trigonal S11 Sb2 Ti4 [P3] | QSGW | E_g^dir (QSGW) 0.24 eV